Simulation summary

According to r2SCAN+rVV10, Ag2Ge2RuS5 in Cc, no. 9 has a total spin moment of 0.00 μB per formula unit.
According to r2SCAN+rVV10, C10H12Cu2N10O2 in P21/c, no. 14 has a total spin moment of 0.00 μB per formula unit.
At the r2SCAN meta-GGA level, Co7Sc4Ge6 in Im-3m, no. 229 shows a total spin moment of 0.00 μB per formula unit.
At the r2SCAN meta-GGA level, AlBe2CN in P3m1, no. 156 shows a total spin moment of 0.00 μB per formula unit.
According to revPBE, In5RhCe in P4/mmm, no. 123 has a total spin moment of 0.88 μB per formula unit.
According to r2SCAN meta-GGA, IrZnBaO5 in C2/c, no. 15 has a total spin moment of 0.00 μB per formula unit.
At the optB88-vdW level, RhMn2B2 in Cmmm, no. 65 (remark: another spin order may be lower) shows a total spin moment of 5.52 μB per formula unit.
At the r2SCAN meta-GGA level, NbCr3Li2O8 in Cc, no. 9 shows a total spin moment of 0.00 μB per formula unit.
At the r2SCAN meta-GGA level, GaAgSeS in Cc, no. 9 shows a total spin moment of 0.00 μB per formula unit.
At the r2SCAN meta-GGA level, Sn4Ti2Pa2O13 in P1, no. 1 shows a total spin moment of 0.00 μB per formula unit.
At the GGA-PBEsol level, Hf2Cr3N5 in I4/mmm (remark: not the ground state) shows a total spin moment of 7.46 μB per formula unit.
At the r2SCAN+rVV10 level, In2Ag2Se3S in C2, no. 5 shows a total spin moment of 0.00 μB per formula unit.
At the PBE+U level, MnCd2O4 in I41/acd, no. 142 (remark: another spin order may be lower) shows a total spin moment of 3.00 μB per formula unit.
At the r2SCAN meta-GGA level, Ni6Rh3Sc2Y in C2/m, no. 12 (remark: another spin order may be lower) shows a total spin moment of 3.41 μB per formula unit.
According to r2SCAN+rVV10, BiCaO2I in I4mm, no. 107 has a total spin moment of 0.00 μB per formula unit.
According to r2SCAN meta-GGA, Ta4N5 in I4/m has a total spin moment of 0.00 μB per formula unit.
According to r2SCAN+rVV10, Be2Si2AsP3 in C2 has a total spin moment of 0.00 μB per formula unit.
According to GGA-PBE, PtMnCu2S4 in Fmm2, no. 42 (remark: another spin order may be lower) has a total spin moment of 1.73 μB per formula unit.
According to r2SCAN meta-GGA, Cu2AsO4 in P-1 has a total spin moment of 0.00 μB per formula unit.
According to r2SCAN meta-GGA, NaI3O8 in P-4, no. 81 has a total spin moment of 0.00 μB per formula unit.
At the r2SCAN meta-GGA level, Zr3TiOs3Si2 in P-62m shows a total spin moment of 0.00 μB per formula unit.
At the HSE06 hybrid DFT level, Sn2Na2O3 in R32, no. 155 shows a total spin moment of 0.00 μB per formula unit.
At the r2SCAN meta-GGA level, NbMg14Sb in Amm2, no. 38 shows a total spin moment of 0.00 μB per formula unit.
According to r2SCAN meta-GGA, PdRuV in P4/nmm, no. 129 has a total spin moment of 0.00 μB per formula unit.